Compound & Space group & Functional & Remark & Result \\
\hline
zinc molybdenum nitride Zn3Mo2N4 & P3m1 & r²SCAN & - & volume of the conventional unit cell (9 atoms) 101.3 Å³; volume per atom 11.26 Å³ \\
tantalum niobium selenide Ta3NbSe8 & R-3m & rVV10 & - & volume of the conventional unit cell (hexagonal axes) 835.7 Å³; number of atoms in the cell 36 \\
GaIn3SSe3 & Pm & SevenNet-l3i5+D3(BJ) (machine-learned potential) & - & volume of the conventional unit cell 443.1 Å³; number of formula units Z 2; volume per atom 27.69 Å³ \\
intermetallic Fe4Co3Pd & Im-3m & SevenNet-l3i5 (machine-learned potential) & - & volume of the conventional unit cell 199.4 Å³; number of atoms in the cell 16 \\
calcium molybdenum boride CaMo2B6 & P6/mmm & GGA-PBE & - & volume of the conventional unit cell (9 atoms) 84.87 Å³ \\
TaRhAl2 & P4/mmm & r²SCAN & - & volume of the conventional unit cell (4 atoms) 59.36 Å³; volume per atom 14.84 Å³ \\
intermetallic SrMg4 & Fmmm & PET-MAD-S 1.6 (machine-learned potential) & - & volume of the conventional unit cell (Z = 4) 595.4 Å³ \\
intermetallic Zr3Bi2Sn & Cmcm & HSEsol & - & volume of the conventional unit cell (Z = 4) 575.8 Å³ \\
Ge2La2NSc2 & I4/mmm & MS-PBEl & - & volume of the conventional unit cell (14 atoms) 312.3 Å³; volume per atom 22.31 Å³ \\
intermetallic Lu2In & P6_3/mmc & GGA-PBEsol & - & volume of the conventional unit cell (Z = 2) 150.9 Å³ \\
CO3Rb & R-3c & LDA & doubtful: it relaxed to a cell whose proportions differ from the given one's by over 8% & volume of the conventional unit cell (hexagonal axes, Z = 6) 529.6 Å³ \\
intermetallic Co2FeTl & Fm-3m & GGA-PBEsol & - & volume of the conventional unit cell (16 atoms) 211.5 Å³ \\
tin silicide SnSi5 & P-6m2 & GGA-PBEsol & - & volume of the conventional unit cell (Z = 2) 265.4 Å³ \\
intermetallic Ti3In5 & Cmmm & r²SCAN & - & volume of the conventional unit cell (Z = 2) 318.6 Å³; volume per atom 19.91 Å³ \\
antifluorite magnesium plumbide & - & r²SCAN & - & volume of the conventional unit cell 322.5 Å³; number of atoms in the cell 12 \\
Zn4ZrP2Sb2 & P4/mmm & LDA & - & volume of the conventional unit cell 183.9 Å³; number of atoms in the cell 9 \\
rhombohedral potassium niobium oxide & - & GGA-PBEsol & - & volume of the conventional unit cell (hexagonal axes, 15 atoms) 192.2 Å³ \\
KVOF3 & C2/m & PBE+U & - & volume of the conventional unit cell 764.2 Å³; number of atoms in the cell 48 \\
CoCrF4 & Cmmm & GGA-PBE & - & volume of the conventional unit cell (12 atoms) 145.9 Å³; volume per atom 12.16 Å³ \\
ZrPo & P63/mmc & PBEsol+SOC & - & volume of the conventional unit cell (4 atoms) 100.5 Å³; volume per atom 25.13 Å³ \\
MoS2Te6Ti2W & Cm & rVV10 & - & volume of the conventional unit cell (24 atoms) 608.7 Å³ \\
strontium yttrium potassium selenide SrYKSe3 & Cmcm & PET-OMAD-S (machine-learned potential) & doubtful: the cell's symmetry or starting geometry may have kept it from a lower structure & volume of the conventional unit cell (Z = 4) 1268 Å³ \\
lanthanum germanide La4Ge3 & I-43d & HSE06 & - & volume of the conventional unit cell 830.8 Å³; number of formula units Z 4 \\
F2I2Pt3RhSe4 & P1 & rev-vdW-DF2 & - & volume of the conventional unit cell 290.8 Å³; number of atoms in the cell 12 \\